{"formula": "Li₂₃N₂₃Zr₁₂", "sg": "P1", "xc": "r2SCAN", "volume of the unit cell (Z = 1) [Å³]": 607.8}
{"formula": "Ba₂Nb₇O₈Se₂", "sg": "I4/mmm", "xc": "r2SCAN", "cell volume (Z = 2) [Å³]": 599.3}
{"formula": "Al₅In", "sg": "P2/m", "xc": "PBEsol", "conventional cell volume [Å³]": 106.5, "number of atoms in the cell": 6, "volume per atom [Å³]": 17.76}
{"formula": "Cr2Bi3", "sg": "P21/c", "xc": "r2SCAN+rVV10", "unit cell volume [Å³]": 2092, "number of formula units Z": 16}
{"formula": "LuO₇Si₂Y", "sg": "C2", "xc": "PBEsol", "unit cell volume (Z = 2) [Å³]": 279.7}
{"formula": "Mn4CoGe", "sg": "Cmmm", "xc": "MACE-MPA-0 (machine-learned potential)", "cell volume (Z = 2) [Å³]": 134.9}
{"formula": "cadmoselite (cadmium selenide)", "xc": "MACE-MPA-0 (machine-learned potential)", "unit cell volume (Z = 2) [Å³]": 121.2}
{"formula": "NbHf2Se2Te4", "sg": "P3m1", "xc": "optPBE-vdW", "cell volume (Z = 1) [Å³]": 265.4}
{"formula": "SnSi3", "sg": "Pmmn", "xc": "PET-OMAD-S (machine-learned potential)", "unit cell volume [Å³]": 185.5, "number of atoms in the cell": 8, "volume per atom [Å³]": 23.19}
{"formula": "BBeTi", "sg": "P6̄m2", "xc": "PET-OMAD-S (machine-learned potential)", "unit cell volume [Å³]": 28.71, "number of formula units Z": 1}
{"formula": "CoNi₅Pd₃Pt", "sg": "Pm", "xc": "r2SCAN", "cell volume V [Å³]": 126.2, "number of atoms in the cell": 10}
{"formula": "CGeSi₁₀", "sg": "P3m1", "xc": "r2SCAN+rVV10", "cell volume V (12 atoms) [Å³]": 223.7, "volume per atom [Å³]": 18.64}